crystal  functional  result
InAs0.25P0.75/Al0.25Ga0.75Sb heterojunction, strained to Al0.25Ga0.75Sb (001)  HSE06 + spin-orbit coupling  conduction band step from InAs0.25P0.75 to Al0.25Ga0.75Sb 0.720 eV; valence band step from Al0.25Ga0.75Sb to InAs0.25P0.75 -0.588 eV; calculated energy gap of InAs0.25P0.75 0.740 eV; calculated energy gap of Al0.25Ga0.75Sb 0.872 eV
Zn0.5Cd0.5S0.25Se0.75/Zn0.5Mg0.5S0.3125Se0.6875 on ZnSe0.75Te0.25(110)  HSE06 + spin-orbit coupling  conduction band step from Zn0.5Cd0.5S0.25Se0.75 to Zn0.5Mg0.5S0.3125Se0.6875 0.604 eV; valence band step from Zn0.5Mg0.5S0.3125Se0.6875 to Zn0.5Cd0.5S0.25Se0.75 0.462 eV; calculated energy gap of Zn0.5Cd0.5S0.25Se0.75 1.903 eV; calculated energy gap of Zn0.5Mg0.5S0.3125Se0.6875 2.969 eV